r²SCAN+rVV10 with HSE06 band edges run on 3R-MoSeS, F incorporated on the S sublattice (FS) finished: emission width at 300 K (hole capture at charge 0) = 0.32 eV
r²SCAN with HSE06 band edges run on Ti3O3N2 in Cmcm, N vacancy (remark: further charges may be stable) finished: emission width at 300 K (hole capture at charge +1) = 0.51 eV
r²SCAN with HSE06 band edges run on yavapaiite-type BaSnP2O8, Al incorporated on the Sn sublattice (AlSn) (remark: further charges may be stable) finished: emission width at 300 K (electron capture at charge 0) = 0.95 eV
r²SCAN with HSE06 band edges run on orthorhombic perovskite ScYO3, F incorporated on the O sublattice (FO), 4c site (0.44, 0.25, 0.63) (remark: further charges may be stable) finished: emission width at 300 K (hole capture at charge 0) = 0.65 eV
r²SCAN with HSE06 band edges run on monoclinic AlScLa2O6 in No. 14, antisite La on the Sc sublattice (LaSc) (remark: further charges may be stable) finished: emission width at 300 K (electron capture at charge +1) = 0.75 eV
r²SCAN with HSE06 band edges run on cubic Zn4P6N12S in No. 217, As incorporated on the S sublattice (AsS) finished: emission width at 300 K (electron capture at charge 0) = 0.52 eV
r²SCAN+rVV10 with HSE06 band edges run on I-WCu2S4 in No. 121, Cl incorporated on the S sublattice (ClS) finished: emission width at 300 K (hole capture at charge 0) = 0.26 eV
r²SCAN with HSE06 band edges run on tetragonal ErPO4 in No. 141, N incorporated on the O sublattice (NO) finished: emission width at 300 K (electron capture at charge 0) = 0.76 eV
r²SCAN with HSE06 band edges run on monoclinic ScBaRbSi3O9 in No. 14, antisite Rb on the Ba sublattice (RbBa) (remark: further charges may be stable) finished: emission width at 300 K (electron capture at charge 0) = 0.84 eV
HSE06 hybrid DFT run on sphalerite ZnSe, W incorporated on the Zn sublattice (WZn) finished: emission width at 300 K (electron capture at charge +2) = 0.33 eV
r²SCAN with HSE06 band edges run on monoclinic NbLuO4 in No. 13, Ti incorporated on the Nb sublattice (TiNb) finished: emission width at 300 K (electron capture at charge 0) = 0.66 eV
r²SCAN with HSE06 band edges run on Mg3Al2Si3O12 in Ia-3d, B on Si's site (remark: further charges may be stable) finished: emission width at 300 K (electron capture at charge 0) = 0.95 eV